DFT results

1. CsAgO (I4/mmm), Sm on Ag's site, in the growth that favours it most: r²SCAN+rVV10 with HSE06 band edges (remark: further charges may be stable) formation energy with Fermi level at valence band top (charge +2) 2.35 eV, formation energy with Fermi level at valence band top (charge +1) 3.68 eV, formation energy with Fermi level at valence band top (charge 0) 5.89 eV
2. Zr4Ru3Zn (Pmmm): DFT-r2SCAN mean Bader basin volume (Zr) 13.8 Å³, mean Bader basin volume (Ru) 22.5 Å³, mean Bader basin volume (Zn) 18.1 Å³
3. P-4m2 AlGaAs2(001) [zincblende (100)] on P21/m HfSe3(101), fit 2: r²SCAN+rVV10 with HSE06 band edges valence offset (film less substrate) 0.407 eV, conduction offset (film less substrate) 1.33 eV
4. Mn2Co2NiRhAl2 (P-4m2): DFT-r2SCAN colour CIELAB (L*) 77, colour CIELAB (a*) -3, colour CIELAB (b*) 5, colour CIELAB (C*) 6
5. VFeNiRu (Pmmm): DFT-r2SCAN field gradient Vzz (Ni) 2.38 ×10²¹ V/m², field gradient's asymmetry (Ni) 0.05, quadrupole coupling size (Ni) 9.34 MHz, highest NQR line (Ni) 4.67 MHz, field gradient Vzz (Ru) -6.47 ×10²¹ V/m², field gradient's asymmetry (Ru) 0.04
6. HfNb2B6 (P6/mmm): DFT-r2SCAN reflectance (450 nm) 42 %, reflectance (550 nm) 58 %, reflectance (633 nm) 67 %, reflectance (650 nm) 68 %
7. Li2MgBr4 (Cmmm), interstitial Br: DFT-HSE06 transition level above valence band (+1/0) 2.27 eV, transition level below conduction band (+1/0) 3.53 eV, transition level above valence band (0/-1) 2.90 eV, transition level below conduction band (0/-1) 2.90 eV
8. PtCrSnO6 (P42nm): DFT-r2SCAN mean spins with what they induce (Cr) 2 μB
9. Na2PdF4 (P21/c), electrons: HSE06 + SOC (remark: The electrons are so heavy that they may hop rather than move in bands, which the calculation assumes) Seebeck coefficient at 600 K (doping 1e+18 per cm³) -866 μV/K, Seebeck coefficient at 600 K (doping 1e+19 per cm³) -667 μV/K, Seebeck coefficient at 600 K (doping 1e+20 per cm³) -468 μV/K, Seebeck coefficient at 600 K (doping 1e+21 per cm³) -267 μV/K
10. Zr11Ir4Zn9 (Cmmm): DFT-r2SCAN net spin moment (with spin-orbit coupling) 2.17 μB per formula unit
11. C15H19IN2O2S (P-1): r²SCAN+rVV10 energy above hull 172 meV/atom, cohesive energy 4.67 eV/atom, density 1.72 g/cm³, formation energy with spin-orbit coupling -0.172 eV/atom
12. Ni2V2O7 (P21/c): r²SCAN+U vibrational free energy (50 K) 75 meV/atom, vibrational free energy (100 K) 74 meV/atom, vibrational free energy (200 K) 66 meV/atom, vibrational free energy (298 K) 52 meV/atom, vibrational free energy (600 K) -27 meV/atom, vibrational free energy (1000 K) -186 meV/atom
13. Sm3Ru2Ge4 (C2/m): DFT-r2SCAN states at the Fermi level 0.43 per eV per atom
14. glassy Nb28.57O71.43, Si_Nb defect, mean over sites: DFT-HSE06 (remark: this method failed its lab check; a learned potential made the glass; the carrier often lies away from the defect) transition level above valence band (-1/-2) 4.00 eV, transition level below conduction band (-1/-2) 0.32 eV, transition level above valence band (-2/-3) 4.11 eV, transition level below conduction band (-2/-3) 0.20 eV, transition level above valence band (-1/-3) 4.05 eV, transition level below conduction band (-1/-3) 0.26 eV
15. cubic potassium chloride (100)/cubic silicon(100) junction: r²SCAN+rVV10 shortest distance across 2.27 Å, interface dipole -1.72 eV
16. C19H15ClN4O (Cc): r²SCAN+rVV10 calculated band gap 2.85 eV
17. Ba2La2Bi3 (R-3m): r²SCAN+rVV10 volume 44.4 Å³/atom
18. Sc4Ti3N7 (R-3), V_N× defect, N-rich: DFT-r2SCAN defect formation energy 3.87 eV
19. 2D heterostructure hafnium diselenide/Mo0.75W0.25Se2: r²SCAN+rVV10 with HSE06 band edges electron barrier from the lower sheet into the upper -0.962 eV
20. LuYO2(O2) (Cm): DFT-r2SCAN rms displacement at 298 K (Lu, a) 0.062 Å, rms displacement at 298 K (Lu, b) 0.061 Å, rms displacement at 298 K (Lu, c) 0.060 Å, rms displacement at 298 K (Y, a) 0.063 Å, rms displacement at 298 K (Y, b) 0.060 Å, rms displacement at 298 K (Y, c) 0.061 Å
21. Hf3Fe2Au (P4/mmm): DFT-r2SCAN field gradient Vzz (Fe) 1.28 ×10²¹ V/m², field gradient's asymmetry (Fe) 0.00
22. La3Au3Sb4 (I-43d), at 600 K: r²SCAN+rVV10 frequency below which heat is carried (90%) 56 cm-1
23. PdAuO2 (P63/mmc): DFT-r2SCAN density 10.3 g/cm³
24. Eu2ClF3 (P-4m2): DFT-r2SCAN electron mass (in the ab plane) 0.49 m_e, electron mass (along c) 0.53 m_e